According to r2SCAN, LiSrAs (P63/mmc) has a net magnetization of 0.00 μB/atom.
According to r2SCAN+U, NiPd3O6 (Pmc21) has a net magnetization of 0.20 μB/atom.
At the r2SCAN level, Cr5Ge3C (P63/mcm) (-2.4% uniaxial strain along [0001]) shows a net magnetization of 0.76 μB/atom.
According to r2SCAN, Ti3Zn2 (I4/mmm) has a net magnetization of 0.13 μB/atom.